Computed values

crystal	symmetry	method	result
monoclinic C8H2O4Cl4	P2_1/c, No. 14	r²SCAN+rVV10	elastic modulus c11 13.4 GPa; elastic modulus c12 9.0 GPa; elastic modulus c13 9.6 GPa; elastic modulus c22 26.4 GPa; elastic modulus c23 11.4 GPa; elastic modulus c33 30.8 GPa
monoclinic C6H8Cl2N2Pd	P2/c, No. 13	r²SCAN+rVV10	elastic modulus c44 1.4 GPa; elastic modulus c55 6.2 GPa; elastic modulus c66 -0.4 GPa; elastic modulus c15 2.1 GPa; elastic modulus c25 2.6 GPa; elastic modulus c35 -4.2 GPa
trigonal ordered Ba0.5Sr0.5CuP	P-3m1, No. 164	r²SCAN	elastic modulus c11 140 GPa; elastic modulus c12 29.7 GPa; elastic modulus c13 41.4 GPa; elastic modulus c33 107 GPa; elastic modulus c44 41.9 GPa; elastic modulus c14 3.8 GPa
monoclinic Sr2Ca3LaTe6	C2/m, No. 12	r²SCAN+rVV10	elastic modulus c46 -6.3 GPa
Sr2Au2Al3	C2/m	r²SCAN	elastic modulus c44 42.8 GPa; elastic modulus c55 28.6 GPa; elastic modulus c66 28.5 GPa; elastic modulus c15 -2.8 GPa; elastic modulus c25 1.7 GPa; elastic modulus c35 12.2 GPa
tetragonal Sc5SnSe4	I4/m, No. 87	r²SCAN	elastic modulus c16 22.2 GPa
AgCu2Cl6	P-1	r²SCAN+rVV10	elastic modulus c11 38.1 GPa; elastic modulus c12 14.8 GPa; elastic modulus c13 12.4 GPa; elastic modulus c22 40.0 GPa; elastic modulus c23 18.1 GPa; elastic modulus c33 51.5 GPa
monoclinic CuScTe2	C2/m, No. 12	r²SCAN+rVV10	elastic modulus c46 -7.2 GPa
monoclinic La2ScZrAs4	P2/m, No. 10	r²SCAN	elastic modulus c44 70.6 GPa; elastic modulus c55 70.0 GPa; elastic modulus c66 52.6 GPa; elastic modulus c15 -21.9 GPa; elastic modulus c25 21.8 GPa; elastic modulus c35 -0.3 GPa
La2Rh3Au	R-3m	r²SCAN	elastic modulus c11 197 GPa; elastic modulus c12 99.9 GPa; elastic modulus c13 107 GPa; elastic modulus c33 210 GPa; elastic modulus c44 33.7 GPa; elastic modulus c14 11.5 GPa
monoclinic ordered SnSe0.5S1.5	Pm, No. 6	r²SCAN+rVV10	elastic modulus c46 -0.9 GPa
monoclinic Ca4Pt2Zn3	C2/m, No. 12	r²SCAN	elastic modulus c46 -7.6 GPa
Sr2PdZnN	P21/m	r²SCAN	elastic modulus c44 19.9 GPa; elastic modulus c55 22.4 GPa; elastic modulus c66 18.5 GPa; elastic modulus c15 -0.4 GPa; elastic modulus c25 -0.1 GPa; elastic modulus c35 8.2 GPa
monoclinic Y2MgMnO6	P2_1/c, No. 14	r²SCAN+U	elastic modulus c46 0.0 GPa
orthorhombic BiIn2S4	Imma, No. 74	r²SCAN+rVV10	elastic modulus c44 13.3 GPa; elastic modulus c55 6.4 GPa; elastic modulus c66 9.5 GPa
orthorhombic CoSnS	Pmn2_1, No. 31	r²SCAN	elastic modulus c44 104 GPa; elastic modulus c55 66.3 GPa; elastic modulus c66 86.5 GPa
triclinic C12H10Cl3N2Sb	P-1, No. 2	r²SCAN+rVV10	elastic modulus c44 1.6 GPa; elastic modulus c55 2.7 GPa; elastic modulus c66 33.3 GPa; elastic modulus c14 1.4 GPa; elastic modulus c15 0.9 GPa; elastic modulus c16 35.6 GPa
C30H32Cl2Cu2N6O2S2	C2/m	r²SCAN+rVV10	elastic modulus c11 16.6 GPa; elastic modulus c12 11.9 GPa; elastic modulus c13 15.4 GPa; elastic modulus c22 49.8 GPa; elastic modulus c23 24.9 GPa; elastic modulus c33 33.0 GPa
cubic HoP	Fm-3m, No. 225	r²SCAN	elastic modulus c11 222 GPa; elastic modulus c12 29.6 GPa; elastic modulus c44 53.7 GPa
monoclinic Hf2V3P2	C2/m, No. 12	r²SCAN	elastic modulus c11 280 GPa; elastic modulus c12 119 GPa; elastic modulus c13 112 GPa; elastic modulus c22 300 GPa; elastic modulus c23 134 GPa; elastic modulus c33 301 GPa
monoclinic C11H17NO	C2, No. 5	r²SCAN+rVV10	elastic modulus c46 -0.8 GPa
orthorhombic SrZn2AlSi	Imm2, No. 44	r²SCAN	elastic modulus c11 132 GPa; elastic modulus c12 36.7 GPa; elastic modulus c13 38.2 GPa; elastic modulus c22 119 GPa; elastic modulus c23 31.4 GPa; elastic modulus c33 142 GPa
CoAuSe4	P2/m	r²SCAN	elastic modulus c11 83.7 GPa; elastic modulus c12 31.2 GPa; elastic modulus c13 14.7 GPa; elastic modulus c22 159 GPa; elastic modulus c23 38.2 GPa; elastic modulus c33 95.7 GPa
monoclinic C5H4CuN2O4	P2_1/c, No. 14	r²SCAN+rVV10	elastic modulus c46 -3.7 GPa
cubic CoPt6Cu	Fm-3m, No. 225	r²SCAN	elastic modulus c11 329 GPa; elastic modulus c12 203 GPa; elastic modulus c44 110 GPa
orthorhombic CaPd6In5	Cmmm, No. 65	r²SCAN	elastic modulus c11 181 GPa; elastic modulus c12 64.6 GPa; elastic modulus c13 100 GPa; elastic modulus c22 173 GPa; elastic modulus c23 103 GPa; elastic modulus c33 141 GPa
orthorhombic Ag2SO4	Fddd, No. 70	r²SCAN	elastic modulus c44 6.6 GPa; elastic modulus c55 14.9 GPa; elastic modulus c66 9.2 GPa
tetragonal Fe3Pt4Cu	P4/mmm, No. 123	r²SCAN	elastic modulus c11 361 GPa; elastic modulus c12 108 GPa; elastic modulus c13 180 GPa; elastic modulus c33 288 GPa; elastic modulus c44 103 GPa; elastic modulus c66 50.7 GPa
Mg6Rh5Ga	Immm	r²SCAN	elastic modulus c44 85.0 GPa; elastic modulus c55 37.2 GPa; elastic modulus c66 79.9 GPa
orthorhombic Y4Au3Ga	Pmm2, No. 25	r²SCAN	elastic modulus c11 103 GPa; elastic modulus c12 69.0 GPa; elastic modulus c13 58.6 GPa; elastic modulus c22 125 GPa; elastic modulus c23 71.8 GPa; elastic modulus c33 141 GPa
InBi3	C222	r²SCAN+rVV10	elastic modulus c44 5.1 GPa; elastic modulus c55 1.3 GPa; elastic modulus c66 10.8 GPa
monoclinic Gd3Si2O6Cl5	C2/m, No. 12	r²SCAN	elastic modulus c44 15.2 GPa; elastic modulus c55 39.5 GPa; elastic modulus c66 17.3 GPa; elastic modulus c15 -2.0 GPa; elastic modulus c25 -2.5 GPa; elastic modulus c35 0.3 GPa